DFT results

infinite-layer CaFeO2 [P4/mmm]; r2SCAN+rVV10; unit cell volume (Z = 1): 46.76 Å³
open-framework Si (Si24); r²SCAN; unit cell volume: 520.9 Å³; number of atoms in the cell: 24
CuAu-ordered CuInS2 [P-4m2]; TPSSh; unit cell volume (Z = 1): 86.21 Å³
tetragonal YbNiPF [P4/nmm]; r²SCAN; volume of the unit cell: 113.7 Å³; number of atoms in the cell: 8
rhombohedral rubidium cadmium phosphide (Rb4CdP2) [R-3m]; r2SCAN-L; cell volume V (hexagonal axes, Z = 3): 838.4 Å³
orthorhombic titanium tungsten silicide (Ti2WSi6) [C222]; WC; conventional cell volume: 246.2 Å³; number of formula units Z: 2
tetragonal Ru-Pt-Au-Al compound RuPt2AuAl2 [P-4m2]; optB86b-vdW; volume of the unit cell: 105.7 Å³; number of atoms in the cell: 6
tetragonal barium nickel oxide (Ba3NiO5) [I4/mcm]; r²SCAN; unit cell volume (Z = 4): 612.7 Å³
monoclinic Mg-Pd-Sn compound MgPdSn3 [C2/m]; r²SCAN; volume of the conventional unit cell (20 atoms): 474.0 Å³
Ni3PtPd3Al [C2/c]; r²SCAN (remark: doubtful); volume of the conventional unit cell (Z = 4): 423.7 Å³
cubic In4Sn4SbP3 [P-43m]; GGA-PBEsol; unit cell volume: 331.3 Å³; number of formula units Z: 1
orthorhombic lithium gallium oxide (LiGaO2) [Pnma]; r2SCAN+rVV10; cell volume (Z = 4): 165.4 Å³
cubic titanium platinum silicide (TiPtSi) [F-43m]; PBE+SOC; conventional cell volume (12 atoms): 204.9 Å³; volume per atom: 17.07 Å³
orthorhombic Ga4AlP2As3 [Imm2]; r2SCAN+rVV10; unit-cell volume: 431.6 Å³; number of formula units Z: 2
cubic Ti2CN [Fd-3m]; r²SCAN; cell volume: 626.6 Å³; number of atoms in the cell: 64
CsGaP [P21/c]; r2SCAN+rVV10; volume of the unit cell (Z = 4): 346.1 Å³